Formula	Space group	System	Theory	Remark	Result	experiment
LaNiAgGa2	P4/nmm	-	DFT-r2SCAN	-	E_hull 23 meV per atom; cohesive energy 3.95 eV per atom; density of states at the Fermi energy 0.62 per eV per atom; bare electronic specific heat coefficient γ 7.30 mJ/(mol K²); volumetric mass density 7.73 g/cm^3	-
TaAlSrBaO6	F-43m	-	DFT-PBEsol	-	mean electronic dielectric constant ε∞ 4.562; average linear thermal expansion coefficient at 300 K 7.963 10⁻⁶/K; thermodynamic Grüneisen parameter γth at 300 K 1.606; isobaric heat capacity at 300 K 198.2 J/(mol K); S_298.15 206.6 J/(mol K); n_avg (long-wavelength limit, mean over directions) 2.136	-
CuY2S4	P2_1/m	-	DFT-r2SCAN	-	E_hull 92 meV per atom; cohesive energy 5.13 eV per atom; density of states at the Fermi energy 0.08 per eV per atom; bare electronic specific heat coefficient γ 1.26 mJ/(mol K²); volumetric mass density 4.47 g/cm^3	-
CoHoC	P4_2/mmc	-	DFT-r2SCAN	-	E_hull 0.0 meV per atom; density of states at the Fermi energy 0.25 per eV per atom; bare electronic specific heat coefficient γ 1.80 mJ/(mol K²); volumetric mass density 8.74 g/cm^3; total moment (4f moments not included) 0.00 μB per formula unit	-
CuTmSi	P6_3/mmc	-	DFT-r2SCAN	-	E_hull 0.0 meV per atom; density of states at the Fermi energy 0.35 per eV per atom; bare electronic specific heat coefficient γ 2.46 mJ/(mol K²); volumetric mass density 8.14 g/cm^3	-
InSc2N2	Pmmn	-	PET-MAD, harmonic, at constant volume, on a structure that the potential relaxed and DFT didn't	-	constant-volume heat capacity CV at 298 K (MLIP, harmonic approximation) 100.0 J/(mol K)	-
La6Sb2TeS3	C2/m	-	r²SCAN+rVV10	-	E_hull 48 meV per atom; cohesive energy 5.58 eV per atom; density of states at the Fermi energy 0.42 per eV per atom; bare electronic specific heat coefficient γ 12.0 mJ/(mol K²); volumetric mass density 6.08 g/cm^3; heat of formation with spin-orbit effects included -2.022 eV per atom	-
Co2TaSi3	P-4m2	-	PBEsol+DMFT	-	coefficient of the T-linear term in the electronic heat capacity 6.174 mJ/(mol K²)	-
GaZnAu4Sc2	R-3m	-	DFT-r2SCAN	-	E_hull 52 meV per atom; cohesive energy 3.89 eV per atom; density of states at the Fermi energy 0.43 per eV per atom; bare electronic specific heat coefficient γ 8.16 mJ/(mol K²); volumetric mass density 11.97 g/cm^3; heat of formation with spin-orbit effects included -0.654 eV per atom	-
C6H12Li2O12S2	P-1	-	r²SCAN+rVV10	-	isochoric heat capacity CV at T = 50 K 61 J/(mol K); isochoric heat capacity CV at T = 100 K 156 J/(mol K); isochoric heat capacity CV at T = 200 K 306 J/(mol K); isochoric heat capacity CV at T = 298 K 411 J/(mol K); isochoric heat capacity CV at T = 600 K 595 J/(mol K); isochoric heat capacity CV at T = 1000 K 697 J/(mol K)	-
MnLaSrO4	Cmcm	-	r²SCAN+U	-	E_hull 9 meV per atom; density of states at the Fermi energy 0.14 per eV per atom; bare electronic specific heat coefficient γ 2.31 mJ/(mol K²); volumetric mass density 6.07 g/cm^3	-
Co2LaSi	Cmcm	-	DFT-r2SCAN	-	E_hull 90 meV per atom; cohesive energy 4.90 eV per atom; density of states at the Fermi energy 0.52 per eV per atom; bare electronic specific heat coefficient γ 4.92 mJ/(mol K²); volumetric mass density 6.90 g/cm^3	-
Mo2LuFrO8	P-3m1	-	r²SCAN+U	-	isochoric heat capacity CV at T = 50 K 80 J/(mol K); isochoric heat capacity CV at T = 100 K 139 J/(mol K); isochoric heat capacity CV at T = 200 K 200 J/(mol K); isochoric heat capacity CV at T = 298 K 232 J/(mol K); isochoric heat capacity CV at T = 600 K 274 J/(mol K); isochoric heat capacity CV at T = 1000 K 289 J/(mol K)	-
Ru5WY2B2	P4/mbm	-	DFT-r2SCAN	-	E_hull 0.0 meV per atom; cohesive energy 6.46 eV per atom; density of states at the Fermi energy 0.52 per eV per atom; bare electronic specific heat coefficient γ 12.3 mJ/(mol K²); volumetric mass density 10.39 g/cm^3; heat of formation with spin-orbit effects included -0.454 eV per atom	-
magnesium metasilicate (MgSiO3)	R32	-	r²SCAN, harmonic, at constant volume	-	isochoric heat capacity at 298 K from r2SCAN harmonic lattice dynamics 78.5 J/(mol K)	MgSiO3 (enstatite, Pbca): heat capacity = 81.84 J/(mol K) (298 K)
Al11FeLa	C2/m	-	DFT-r2SCAN	-	E_hull 31 meV per atom; cohesive energy 3.89 eV per atom; density of states at the Fermi energy 0.40 per eV per atom; bare electronic specific heat coefficient γ 12.1 mJ/(mol K²); volumetric mass density 3.71 g/cm^3	-
Ga12AgMg3	P4/mmm	-	DFT-r2SCAN	-	E_hull 93 meV per atom; cohesive energy 2.63 eV per atom; density of states at the Fermi energy 0.32 per eV per atom; bare electronic specific heat coefficient γ 11.8 mJ/(mol K²); volumetric mass density 5.94 g/cm^3	-
CaHfB2O6	R-3	-	DFT-r2SCAN	-	isochoric heat capacity CV at T = 50 K 22 J/(mol K); isochoric heat capacity CV at T = 100 K 65 J/(mol K); isochoric heat capacity CV at T = 200 K 124 J/(mol K); isochoric heat capacity CV at T = 298 K 160 J/(mol K); isochoric heat capacity CV at T = 600 K 212 J/(mol K); isochoric heat capacity CV at T = 1000 K 234 J/(mol K)	-
Y2B3C2	Cmmm	-	DFT-r2SCAN	-	E_hull 3 meV per atom; cohesive energy 6.61 eV per atom; density of states at the Fermi energy 0.29 per eV per atom; bare electronic specific heat coefficient γ 4.83 mJ/(mol K²); volumetric mass density 4.59 g/cm^3	-
Au5Ga2Sn2	C2/m	-	DFT-r2SCAN	-	E_hull 76 meV per atom; cohesive energy 3.34 eV per atom; density of states at the Fermi energy 0.39 per eV per atom; bare electronic specific heat coefficient γ 8.19 mJ/(mol K²); volumetric mass density 11.61 g/cm^3; heat of formation with spin-orbit effects included -0.090 eV per atom	-
GaFe3Sc2	R-3m	-	DFT-r2SCAN	-	E_hull 22 meV per atom; cohesive energy 4.44 eV per atom; density of states at the Fermi energy 0.61 per eV per atom; bare electronic specific heat coefficient γ 8.58 mJ/(mol K²); volumetric mass density 5.96 g/cm^3	-
Ni3Ge	Imma	in the Pt3Ge lattice	PBEsol+DMFT	doubtful: the result may have an error that comes from the set-up or the analysis	coefficient of the T-linear term in the electronic heat capacity 6.688 mJ/(mol K²)	-
Ru3MgY2	P6_3/mmc	-	DFT-r2SCAN	-	E_hull 54 meV per atom; cohesive energy 5.03 eV per atom; density of states at the Fermi energy 0.79 per eV per atom; bare electronic specific heat coefficient γ 11.10 mJ/(mol K²); volumetric mass density 7.49 g/cm^3	-
Hf4IrAu	P4/mmm	-	DFT-r2SCAN	-	E_hull 50 meV per atom; cohesive energy 6.59 eV per atom; density of states at the Fermi energy 0.50 per eV per atom; bare electronic specific heat coefficient γ 7.02 mJ/(mol K²); volumetric mass density 15.64 g/cm^3; heat of formation with spin-orbit effects included -0.596 eV per atom	-
Ga4Ir4LaCa	P4/mmm	-	DFT-r2SCAN	-	E_hull 8 meV per atom; cohesive energy 5.32 eV per atom; density of states at the Fermi energy 0.53 per eV per atom; bare electronic specific heat coefficient γ 12.4 mJ/(mol K²); volumetric mass density 11.01 g/cm^3; heat of formation with spin-orbit effects included -0.716 eV per atom	-
Zr2Ge	I4/mcm	-	r²SCAN+rVV10, quasi-harmonic to first order, at constant pressure, with the electrons' part, if any	-	heat capacity at constant pressure at 300 K (r2SCAN) 72.0 J/(mol K)	-
HfTi2Nb	P4/mmm	-	DFT-r2SCAN	-	E_hull 49 meV per atom; cohesive energy 5.50 eV per atom; density of states at the Fermi energy 0.91 per eV per atom; bare electronic specific heat coefficient γ 8.60 mJ/(mol K²); volumetric mass density 8.02 g/cm^3; heat of formation with spin-orbit effects included 0.032 eV per atom	-
SnRu6Zr5	Immm	-	DFT-r2SCAN	-	E_hull 12 meV per atom; cohesive energy 6.48 eV per atom; density of states at the Fermi energy 0.14 per eV per atom; bare electronic specific heat coefficient γ 4.0 mJ/(mol K²); volumetric mass density 9.54 g/cm^3; heat of formation with spin-orbit effects included -0.685 eV per atom	-
Rh2Ca3P3	Cmcm	-	DFT-r2SCAN	-	E_hull 95 meV per atom; cohesive energy 4.52 eV per atom; density of states at the Fermi energy 0.35 per eV per atom; bare electronic specific heat coefficient γ 6.56 mJ/(mol K²); volumetric mass density 4.54 g/cm^3	-
SnAg2Mg8	C2/m	-	DFT-r2SCAN	-	E_hull 108 meV per atom; cohesive energy 2.12 eV per atom; density of states at the Fermi energy 0.33 per eV per atom; bare electronic specific heat coefficient γ 8.6 mJ/(mol K²); volumetric mass density 3.62 g/cm^3; heat of formation with spin-orbit effects included -0.059 eV per atom	-
VSCl	C2/m	-	PBEsol+DMFT	-	coefficient of the T-linear term in the electronic heat capacity 12.699 mJ/(mol K²)	-
CrMo2V3	Cmmm	-	DFT-r2SCAN	-	E_hull 70 meV per atom; cohesive energy 4.82 eV per atom; density of states at the Fermi energy 0.80 per eV per atom; bare electronic specific heat coefficient γ 11.28 mJ/(mol K²); volumetric mass density 7.95 g/cm^3	-